Simulation summary

Al(SO4)(OH) (space group C2/c) / r2SCAN meta-GGA / bulk modulus 90 GPa